Calculations on rhombohedral TiTaC2 in No. 166 with r²SCAN yield a ΔEf of -0.90 eV per atom. Calculations on triclinic Cs2Na2HfSe3S in No. 1 with r²SCAN yield a lowest ω_opt(Γ) (< 0 if imaginary) of 30.83 cm^-1, a ⟨ε∞⟩ of 3.197 and an isotropically averaged refractive index n(λ → ∞) of 1.788. With PBEsol, we obtain for orthorhombic ordered HfAl0.5Ga2.5 in No. 65 a ΔEf of -0.42 eV per atom. With r²SCAN, we obtain for tetragonal MgHf2Co2Ir2Al in No. 115 a 3p-projected electron count per Al site in the occupied bands of 2.4 and a normalized first moment of the occupied Al 3p projected density of states about EF of -3.63 eV. With r2SCAN+U, we obtain for monoclinic Ca4Mn4O11 in No. 4 a calculated band gap of 1.37 eV. As measured, TiS2 (P-3m1) has a cohesive energy of 4.94 eV per atom (heats of formation) and a density of 3.28 g/cm³. Calculations on 1T-TiS2 with r2SCAN+rVV10 yield a hull distance of 0.0 meV/atom, an energy of cohesion of 5.20 eV per atom and a ρ of 3.21 g cm⁻³. With r²SCAN, we obtain for orthorhombic W2RhIr in No. 25 an unscreened plasma energy of the conduction electrons of 6.57 eV, an unscreened plasma energy (minimum over polarisation directions) of 6.20 eV, an opaque-surface solar absorptance α_sol of 40 %, a luminous transmittance of a 10 nm thick film of 19 %, a spectral width of the hyperbolic regime of 0.00 eV and a ⟨ε2^inter⟩ (800–2500 nm) of 25. With SevenNet-l3i5 (machine-learned potential), we obtain for monoclinic Ta2O5 in No. 12 ((010) biaxial strain, ε = -0.75%) an E_strained − E_unstrained of 0.808 meV/atom and a ⟨σ∥⟩ (tension positive) of -0.927 GPa. Calculations on triclinic C11H15N5O3 in No. 2 with r2SCAN+rVV10 yield a hole effective mass mh* at 3° to the [101] axis of 15 m_0. With r²SCAN, we obtain for GaTaO4 in I41md a Pugh's ductility index (B/G) of 2.14, a longitudinal sound velocity vL of 6.87 km s⁻¹, a transverse acoustic velocity of 3.69 km s⁻¹, a Debye-averaged speed of sound of 4.12 km s⁻¹, a Debye temp. of 554 K and a minimum lattice thermal conductivity κ_min of 1.6 W/(m K). With r2SCAN+rVV10 with HSE06 band edges, we obtain for a marcasite-type CuSe2(101)/cubic Si(100) stack (remark: this method failed a lab check: a barrier's change between two metals on one substrate) an n-SBH of 0.46 eV and a p-SBH of 0.66 eV. Calculations on monoclinic Sr3MoO6 in No. 12 with r²SCAN yield a volume per atom of 14.8 Å³ per atom. Calculations on orthorhombic Sr3Zn4Sn4 in No. 71 with r²SCAN yield a closest Zn–Sn contact distance of 2.60 Å, a closest Sr–Sn contact distance of 3.48 Å and a closest Sr–Zn contact distance of 3.51 Å. Calculations on NaSr2LiCl6 in R3 with r²SCAN yield a lowest ω_opt(Γ) (< 0 if imaginary) of 79.14 cm^-1, a ⟨ε∞⟩ of 2.576, an isotropically averaged refractive index n(λ → ∞) of 1.605 and a signed birefringence (nε − nω) of -0.008. Calculations on SnTaS2 in P-6m2 with r²SCAN yield a Bader partial charge averaged over Sn sites of 0.41 e, a Bader partial charge averaged over Ta sites of 1.69 e and a Bader partial charge averaged over S sites of -1.05 e. Calculations on Chevrel-phase Mo3S4 (temp. 600 K) with r²SCAN yield a κ_lat of 2.8 W/(m K), an isotope-pure lattice thermal conductivity (LTC) of 2.8 W/(m K), a lattice thermal conductivity including grain-boundary scattering (100 nm grains) of 2.1 W/(m K), a lattice thermal diffusivity αL of 1.3 mm²/s, a CV of 2.07 MJ/(m³ K) and a heat-capacity-weighted phonon–phonon linewidth in per cent of frequency of 2.0. Calculations on the (110) face of full-Heusler Fe2VGa with r²SCAN yield a surface energy γ of 2.19 J/m^2. With r²SCAN, we obtain for tetragonal Sr2Cu3ZnGe4 in No. 115 a volume per atom of 18.7 Å³ per atom. With r²SCAN, we obtain for AlGaAs2(001) contacted by ZrGa2 an interfacial energy of 0.55 J/m^2. Calculations on orthorhombic Zr3GeB in No. 63 with r²SCAN yield a colour parameter L* of 72, an a* value of 4, a CIELAB b* (+ yellow, − blue) of 3 and a C* value in CIELAB color space of 5. Calculations on Zr2PdAs2 in P63/mmc with r²SCAN yield a ρλ product along the least favorable axis of 54.9 ×10⁻¹⁶ Ω m². With r²SCAN, we obtain for MgHfIn2 in P4/mmm a mean atoms-in-molecules (AIM) basin volume for Mg of 6.6 Å^3, a mean atoms-in-molecules (AIM) basin volume for Hf of 20.8 Å^3 and a mean atoms-in-molecules (AIM) basin volume for In of 28.6 Å^3. Calculations on MgIn4SnSe8 in R3m (at 300 K) with r2SCAN+rVV10 (remark: metallic, and in good metals electrons carry most of the heat; the lattice part leaves out scattering by electrons, so may be too high) yield a κ_lat of 1.3 W/(m K), an isotope-pure lattice thermal conductivity (LTC) of 1.3 W/(m K), a lattice thermal conductivity including grain-boundary scattering (100 nm grains) of 0.90 W/(m K), a lattice thermal diffusivity αL of 0.90 mm²/s, a CV of 1.48 MJ/(m³ K) and a heat-capacity-weighted phonon–phonon linewidth in per cent of frequency of 4.4. With r2SCAN+SOC, we obtain for holes in Te2SO7 in Pmn21 a thermopower S with 1e+18 carriers/cm³ at room temperature of 643 μV K⁻¹, a thermopower S with 1e+19 carriers/cm³ at room temperature of 445 μV K⁻¹, a thermopower S with 1e+20 carriers/cm³ at room temperature of 255 μV K⁻¹ and a thermopower S with 1e+21 carriers/cm³ at room temperature of 93 μV K⁻¹.